Simulation summary

When K1 Pr1 Se4 Si1 [P2₁, No. 4] is calculated with r²SCAN+rVV10 and r²SCAN, the elastic tensor component C46 is -0.4 GPa.

When Zr2NiRuSb2 [I-42d] is calculated with DFT (r2SCAN), the elastic tensor component C11 is 248 GPa, the elastic tensor component C12 is 88.6 GPa, the elastic tensor component C13 is 88.6 GPa, the elastic tensor component C33 is 247 GPa, the elastic tensor component C44 is 69.5 GPa and the elastic tensor component C66 is 68.9 GPa.

When Co1 F6 In1 Li1 [P4₂nm, No. 102] is calculated with r²SCAN+U, the elastic tensor component C11 is 95.5 GPa, the elastic tensor component C12 is 72.2 GPa, the elastic tensor component C13 is 54.6 GPa, the elastic tensor component C33 is 143 GPa, the elastic tensor component C44 is 31.9 GPa and the elastic tensor component C66 is 67.9 GPa.

When Mo1 V1 Zr1 [Imma, No. 74] is calculated with DFT (r2SCAN), the elastic tensor component C11 is 268 GPa, the elastic tensor component C12 is 124 GPa, the elastic tensor component C13 is 147 GPa, the elastic tensor component C22 is 211 GPa, the elastic tensor component C23 is 133 GPa and the elastic tensor component C33 is 219 GPa.

When Fe10 O11 [P1̄, No. 2] is calculated with r²SCAN+U, the elastic tensor component C45 is 4.1 GPa, the elastic tensor component C46 is 2.6 GPa and the elastic tensor component C56 is -6.0 GPa.

We ran DFT (r2SCAN) on Ba1 In1 Nb1 O6 Sr1 [F4̄3m, No. 216] and found that its elastic tensor component C11 is 285 GPa, its elastic tensor component C12 is 95.2 GPa and its elastic tensor component C44 is 74.9 GPa.

When Al1 Ga2 Mn1 S6 [C2/c, No. 15] is calculated with DFT (r2SCAN), the elastic tensor component C11 is 137 GPa, the elastic tensor component C12 is 45.6 GPa, the elastic tensor component C13 is 50.0 GPa, the elastic tensor component C22 is 148 GPa, the elastic tensor component C23 is 55.5 GPa and the elastic tensor component C33 is 137 GPa.

When Cd1 Hg1 Se2 [Pmn2₁, No. 31] is calculated with r²SCAN+rVV10, the elastic tensor component C11 is 72.1 GPa, the elastic tensor component C12 is 47.5 GPa, the elastic tensor component C13 is 40.2 GPa, the elastic tensor component C22 is 70.5 GPa, the elastic tensor component C23 is 39.5 GPa and the elastic tensor component C33 is 83.4 GPa.